DFT results

When SrZrN2 (space group P4/nmm) is calculated with r2SCAN, the zirconium 4d occupation number per atom is 2.3, the centre of gravity of the occupied Zr 4d states with respect to the top of the valence band is -2.82 eV, the nitrogen 2p occupation number per atom is 4.4 and the centre of gravity of the occupied N 2p states with respect to the top of the valence band is -1.83 eV.
When Ra3TiO5 (radium titanium oxide) (space group I4/mcm) is calculated with r2SCAN, the titanium 3d occupation number per atom is 2.2, the centre of gravity of the occupied Ti 3d states with respect to the top of the valence band is -3.37 eV, the oxygen 2p occupation number per atom is 5.2 and the centre of gravity of the occupied O 2p states with respect to the top of the valence band is -2.42 eV.
We ran r2SCAN on MgCu2-type Pt2Ba and found that its barium 5p occupation number per atom is 5.9, its occupied Ba 5p band center relative to the Fermi level is -13.72 eV, its platinum 5d occupation number per atom is 9.2 and its occupied Pt 5d band center relative to the Fermi level is -3.10 eV.
We ran r2SCAN on Y4MgS7 (space group Cm) and found that its yttrium 4d occupation number per atom is 1.7, its sulfur 3p occupation number per atom is 4.9 and its centre of gravity of the occupied S 3p states with respect to the top of the valence band is -2.22 eV.